Computed values

formula, symmetry, case, method, result, measured
KF, Fm-3m, -, GW (G0W0 from r²SCAN), calculated direct gap Eg^dir 10.66 eV; Z_VBM 0.80; quasiparticle residue at the bottom of the conduction band 0.90, "band gap 10.8 eV (rock salt, mostly low-temperature values)"
KSrMnCl6, "C2/c, No. 15", -, HSE06, calculated direct gap Eg^dir 1.83 eV, -
C10H18Cl2N2O4Zn, "C2/c, No. 15", -, r²SCAN+rVV10, calculated direct gap Eg^dir 5.70 eV, -
Na4CdP2, Cc, -, r²SCAN, calculated direct gap Eg^dir 0.99 eV, -
C13H16N2O5, "P-1, No. 2", -, HSE06, calculated direct gap Eg^dir 3.45 eV; calculated electronic band gap Eg with SOC included 3.45 eV, -
BeTe, F-43m, on the r2SCAN structure, G0W0 from r²SCAN, calculated direct gap Eg^dir 5.07 eV, smallest direct gap 4.1 eV (298 K)
FrCuF5, Immm, -, HSE06, calculated direct gap Eg^dir 2.57 eV; calculated electronic band gap Eg with SOC included 2.49 eV, -
Li2MgTiO4, "Pmn21, No. 31", -, HSE06, calculated direct gap Eg^dir 6.89 eV, -
Ba2LaInSe5, Cmc21, -, HSE06, calculated direct gap Eg^dir 1.91 eV; calculated electronic band gap Eg with SOC included 1.82 eV, -
Li6O(PO4)Cl, F-43m, -, HSE06, calculated direct gap Eg^dir 7.29 eV, -
Mo2O3(OH), "P1, No. 1", -, r²SCAN+U, calculated direct gap Eg^dir 1.38 eV, -
Pb5Te4S, "R-3m, No. 166", -, r²SCAN+rVV10, calculated direct gap Eg^dir 0.88 eV; calculated electronic band gap Eg with SOC included 0.06 eV, -